Computed values

With SCAN+rVV10, we obtain for SiCl3 (space group R-3) a unit cell volume (hexagonal axes, Z = 6) of 669.5 Å³.

Calculations on Nb$_3$TaAs$_2$P$_2$ (space group Cm, No. 8) with DFT-PBEsol yield a volume of the conventional unit cell (16 atoms) of 261.1 Å³.

Calculations on MgRh3Al2 (space group P-3m1) with DFT (r2SCAN) yield a unit-cell volume (Z = 1) of 81.66 Å³.

Calculations on PbNa$_4$Si$_2$Se$_6$ (space group C2, No. 5) with r²SCAN+rVV10 yield a volume of the conventional unit cell of 641.9 Å³ and a number of formula units Z of 2.